First-principles data

Within DFT-r2SCAN, BiNi2Se3 [P-3m1, trigonal] is found to have a maximum spin moment within an atomic sphere of 1.07 μ_B.